compound & symmetry & functional & arsenic electric field gradient (V_zz) [×10²¹ V/m²] & As-site field-gradient asymmetry parameter & unsigned quadrupole coupling constant (QCC) of As [MHz] & highest zero-field quadrupole resonance frequency of the As nuclei [MHz] & oxygen electric field gradient (V_zz) [×10²¹ V/m²] & O-site field-gradient asymmetry parameter \\
\hline
(H3O)AsF6 & #2 & r2SCAN+rVV10 & -0.44 & 0.36 & 3.31 & 1.69 & -15.8 & 0.01 \\